Simulation summary

formula, symmetry, system, theory, result
Ba4Zr3O10, I4/mmm, -, HSE06, a-axis length 4.193 Å; lattice parameter c 30.16 Å; ρ_calc 6.157 g/cm³; average nearest-neighbor distance 2.256 Å
SrPd8Zn4, I4/mmm, -, r2SCAN, imaginary part of the dielectric constant due to interband transitions at 0.5 eV 63; imaginary part of the dielectric constant due to interband transitions at 0.75 eV 39; imaginary part of the dielectric constant due to interband transitions at 1 eV 29; imaginary part of the dielectric constant due to interband transitions at 1.25 eV 22; imaginary part of the dielectric constant due to interband transitions at 1.5 eV 22; imaginary part of the dielectric constant due to interband transitions at 2 eV 17
Tl2RuCl2F4, P-1, -, r2SCAN, electron effective mass m_e* at 5° to [011] 8.9 mₑ; electron effective mass m_e* at 6° to [110] 42 mₑ
elpasolite Cs2KFeF6, -, -, r2SCAN, K_0 40 GPa
Y4Pt3Cu, Pm, -, r2SCAN, Y 4d orbital occupancy per atom 2.0; occupied Y 4d band centre relative to E_F -2.52 eV; Pt 5d orbital occupancy per atom 9.0; occupied Pt 5d band centre relative to E_F -3.52 eV; Cu 3d orbital occupancy per atom 9.7; occupied Cu 3d band centre relative to E_F -3.15 eV
Heusler YAu2In, Fm-3m, -, r2SCAN, superconducting gap parameter Δ 0.27 meV; superconducting gap spread 42 %; London magnetic penetration depth 40 nm; coherence length in the superconducting state 410 nm; electronic specific heat coefficient γ including electron-phonon enhancement 6.3 mJ/(K² mol of formula units); spin-summed density of states at the Fermi energy 0.39 per eV per atom
Al2O3, Pbcn, "Ti on Al's site, in the growth that favours it most", r2SCAN with HSE06 band edges, formation energy E_f of the defect with charge +1 for a Fermi level at the top of the valence band -2.91 eV; formation energy E_f of the defect with charge -1 for a Fermi level at the top of the valence band 7.54 eV; formation energy E_f of the defect with charge -2 for a Fermi level at the top of the valence band 15.76 eV
ordered Mg0.75Zn0.25Te(100) surface, P-43m, "top layer a half layer of Mg, then 2 Te, from the bulk band edges", HSE06, surface ionisation energy 7.21 eV